Q: What does r²SCAN+rVV10 give for monoclinic Ac6Sb5F3 (space group P2/c, monoclinic)?
A: The magnetic moment is 0.00 μB/formula unit.

Q: What does DFT-HSE06 give for orthorhombic copper germanate (remark: in its own antiferromagnetic order)?
A: The magnetic moment is 0.00 μB/formula unit.

Q: What does DFT-r2SCAN give for tetragonal Sc16MnAl47 (space group I4/mmm, tetragonal)?
A: The magnetic moment is 3.90 μB/formula unit.

Task: estimate the DFT-r2SCAN result for L12 trinickel aluminide.
Answer: magnetic moment 0.88 μB/formula unit

Task: estimate the DFT (LDA) result for Cs2VCl4Br2 (space group I4/mmm).
Answer: magnetic moment 1.00 μB/formula unit

Q: What does HSE06+D3 give for tetragonal LaTeCl (space group P4/nmm, tetragonal)?
A: The magnetic moment is 0.00 μB/formula unit.

Q: What does DFT-r2SCAN give for HfCo4As2 (space group P42/mnm)?
A: The magnetic moment is 0.00 μB/formula unit.

Q: What does DFT-r2SCAN give for cubic Ti5VN8 (space group F-43m, cubic)?
A: The magnetic moment is 0.00 μB/formula unit.

Task: estimate the DFT-r2SCAN result for zeta-Cu10Sb3.
Answer: magnetic moment 0.00 μB/formula unit

Task: estimate the PBEsol+SOC result for SmScP2 (space group R-3m) (remark: other calculations of this phase find no net moment).
Answer: magnetic moment 5.12 μB/formula unit

Task: estimate the DFT-r2SCAN result for tetragonal Mn15FeV4N20 (space group P4/m, tetragonal).
Answer: magnetic moment 7.90 μB/formula unit

Task: estimate the DFT-r2SCAN result for orthorhombic Ru2Ir2BeSi2 (space group Pnma, orthorhombic).
Answer: magnetic moment 0.00 μB/formula unit